First-principles data

When tetragonal WGeSi (I4mm) is calculated with GGA-PBEsol, the unit cell volume is 84.85 Å³, the number of formula units Z is 2 and the volume per atom is 14.14 Å³.